First-principles data

- Mo1 O7 Sb1 Y1 in No. 15: r²SCAN+rVV10 crystallographic density D$_x$ 5.42 g/cm³, decomposition energy ΔE$_d$ (compound minus competing phases) 58 meV/atom, cohesive energy of the solid 5.71 eV/atom